BaTi2HfO6 [R32] | PW91 (remark: another spin order may be lower) | magnetic moment 1.72 μB/formula unit